First-principles data

[r²SCAN+U] V₂O(BO₃) (P2₁/c): mean Bader basin volume (V) = 8.8 Å³, mean Bader basin volume (B) = 1.5 Å³, mean Bader basin volume (O) = 12.3 Å³
[r²SCAN+rVV10] KTbS₂ (R3̄m), (101̄4) surface (remark: 4f levels left out): surface semilocal electron affinity = 2.52 eV, surface semilocal ionisation energy = 5.11 eV
[r²SCAN] YPd₄Au₃O₁₂ (Im3̄): electrons per atom (filled shells, O 2p) = 4.9, band centre from the Fermi level (filled shells, O 2p) = -4.71 eV
[r²SCAN] Sc₈O₂N (P3̄m1): field gradient Vzz (N) = -0.37 ×10²¹ V/m², field gradient's asymmetry (N) = 0.00, quadrupole coupling size (N) = 0.185 MHz, highest NQR line (N) = 0.139 MHz
[r²SCAN] SrPdCuSi₂ (I4̄m2) (remark: metallic, and in good metals electrons carry most of the heat): bulk over shear modulus = 1.89, longitudinal sound speed = 5.37 km/s, transverse sound speed = 2.99 km/s, mean sound speed = 3.33 km/s, Debye temperature = 379 K, minimum lattice thermal conductivity = 0.92 W/(m K)
[LDA] ZrPtGe (F4̄3m): hole mass (harmonic mean over directions) = 0.414 m_e, shear modulus (Hill average) = 67.06 GPa, Young's modulus (Hill average) = 177.8 GPa, elastic constant C11 = 236.1 GPa, elastic constant C12 = 137.2 GPa
[r²SCAN] Pu₄Sb₂AsN₂ (C2/m): mean Bader basin volume (Pu) = 20.7 Å³, mean Bader basin volume (Sb) = 36.0 Å³, mean Bader basin volume (As) = 26.8 Å³, mean Bader basin volume (N) = 13.4 Å³
[r²SCAN] zircon-type NbBO₄, for T = 300 K: lattice thermal conductivity (a) = 35 W/(m K), lattice thermal conductivity (b) = 35 W/(m K), lattice thermal conductivity (c) = 46 W/(m K)